Computed values

Ti4InMgC2 (P-6m2) / PBEsol / DOS within ~0.2 eV of E_F: 0.606 states/eV per atom / shear modulus (VRH average): 46.11 GPa / polycrystalline Young's modulus (Hill): 122.3 GPa / stiffness matrix element C11: 267.3 GPa / stiffness matrix element C12: 75.35 GPa / stiffness matrix element C13: 42.01 GPa
LiCaBi (Pnma) / r2SCAN / r2SCAN band gap without spin-orbit coupling: 0.88 eV
HfZr3Ga4Sb4 (I4mm) / LDA / calculated energy gap: 0.00 eV
ZnSb2O6 (P42/mnm), N on O's site, site 4f at 0.31 0.31 0, in the growth that favours it most / r2SCAN with HSE06 band edges / formation energy for E_F in the middle of the band gap: 3.33 eV
Mn2NTe (P4/nmm) / r2SCAN, from the Fermi surface / ⟨ω_p⟩: 2.62 eV
PbSnSTe (P4/mmm) / LAK (remark: doubtful: it includes the strain energy of another functional's geometry) / formation energy per atom: -0.36 eV per atom
Gd2ThP3 (Immm) / r2SCAN / absolute value of the spin moment μ_S at the Gd site (SOC included): 7.00 μ_B
RbMgScF6 (Imma) / r2SCAN / 4p orbital population per Rb atom (occupied states): 6.0 / mean energy of the filled rubidium 4p states measured from the valence band edge: -7.54 eV / 3d orbital population per Sc atom (occupied states): 1.0 / mean energy of the filled scandium 3d states measured from the valence band edge: -2.52 eV / 2p orbital population per F atom (occupied states): 5.7 / mean energy of the filled fluorine 2p states measured from the valence band edge: -1.59 eV
GaAlSn (P21/m) / r2SCAN / formation energy per atom: 0.16 eV per atom
Cu4HfTe4 (I-42m) / HSE06 with spin–orbit coupling / intrinsic Seebeck coefficient along the a axis at 900 K: 124 uV/K / intrinsic Seebeck coefficient along the c axis at 900 K: -376 uV/K
ScPd14Ga (P4/mmm) / r2SCAN / Sc 3d projected DOS at the Fermi level (states/eV per Sc atom): 0.14 / Pd 4d projected DOS at the Fermi level (states/eV per Pd atom): 0.97 / Ga 4s projected DOS at the Fermi level (states/eV per Ga atom): 0.090 / Ga 4p projected DOS at the Fermi level (states/eV per Ga atom): 0.22
Ti3Pd4Sb4 (Pm) / r2SCAN / 3d orbital population per Ti atom (occupied states): 2.9 / centre of gravity of the occupied Ti 3d states with respect to the Fermi energy: -1.76 eV / 4d orbital population per Pd atom (occupied states): 9.3 / centre of gravity of the occupied Pd 4d states with respect to the Fermi energy: -3.61 eV / 5s orbital population per Sb atom (occupied states): 1.6 / centre of gravity of the occupied Sb 5s states with respect to the Fermi energy: -10.17 eV
ZrNi2SiGe (I4mm), superlattice period 1 + 1 / r2SCAN / formation energy per atom: -0.72 eV per atom
(1 0 -2) CaTi2F10 surface (C2), F-terminated, with F and CaTi2F6 beneath / r2SCAN / γ_surf: 0.18 J m-2
YZrPt (Pnma) / r2SCAN / mean interband ε″ (800–2500 nm): 27
CsRbNa2S2 (P4mm) / r2SCAN+rVV10 / formation energy relative to the convex hull: 6 meV per atom / cohesive energy of the solid: 2.98 eV per atom / calculated density: 3.19 g/cm^3